- C6H13Cl2Fe2NO11 [Cc]: r²SCAN+U+rVV10 formation energy relative to the convex hull 101 meV atom⁻¹, ρ_calc 1.95 g/cm^3
- V4Al23 [P63/mmc], at 600 K: r²SCAN (remark: metallic, and in good metals electrons carry most of the heat; the lattice part leaves out scattering by electrons, so may be too high) lattice thermal conductivity 2.2 W m-1 K-1, lattice contribution to thermal conductivity in the isotopically pure limit 2.2 W m-1 K-1, lattice thermal conductivity at a crystallite size of 100 nm 1.9 W m-1 K-1, thermal diffusivity α (lattice only) 0.85 mm²/s, ρc_v 2.54 MJ/(m³ K), Cv-weighted anharmonic phonon linewidth as % of frequency 2.8